At the r2SCAN+SOC level, electrons in AgSnAsTe3 in P21/m (remark: The undoped crystal's own electrons and holes change the coefficient by 10 μV/K or more up to 10¹⁹ per cm³ at 600 K and up to 10²⁰ at 900 K, and the second set's often at heavier doping and lower temperature too. Those values hang on the gap, and on giving electrons and holes the same relaxation time. r2SCAN usually makes a gap too narrow. HSE06 gives these bands a gap of 0.54 eV) shows a 300 K Seebeck coefficient when doped to 1e+18 carriers per cubic centimeter of -521 μV/K, a 300 K Seebeck coefficient when doped to 1e+19 carriers per cubic centimeter of -326 μV/K, a 300 K Seebeck coefficient when doped to 1e+20 carriers per cubic centimeter of -144 μV/K and a 300 K Seebeck coefficient when doped to 1e+21 carriers per cubic centimeter of -38 μV/K.
At the vdW-DF-cx level, Sc3GaAl2N6 in P-3m1 shows a calculated energy band gap of 0.93 eV.
At the r2SCAN, with independent particles level, gallium bismuth antimonide (Ga₄BiSb₃) in I4̄2m, tetragonal shows a film k at 365 nm of 2.36 and a 365 nm refractive index (RI) of the film of 4.06.
According to r2SCAN+rVV10, Rh(111) on YVO4(110) (zircon structure) has an interlayer distance at the interface of 1.80 angstrom.
According to DFT (r2SCAN), Ca2Au6Zn3 in R-3c has an ε′(633 nm) of -11 and an ε″(633 nm) of 17.
At the hybrid DFT (HSE06) level, intermetallic VRhZn in P4/nmm, tetragonal (-3% biaxial strain in (001), no Poisson relaxation) shows a softest optical mode frequency at q = 0 (negative if unstable) of 97.69 cm-1.
According to r2SCAN+U, copper manganese oxide (Cu₂MnO₄) in Fdd2, orthorhombic has a mean Bader atomic volume of copper of 9.8 Å3, a mean Bader atomic volume of manganese of 9.6 Å3 and a mean Bader atomic volume of oxygen of 12.1 Å3.
At the DFT (r2SCAN) level, intermetallic VMoPd₄ in Pmmm, orthorhombic shows an atomic volume of 14.6 Å3/atom.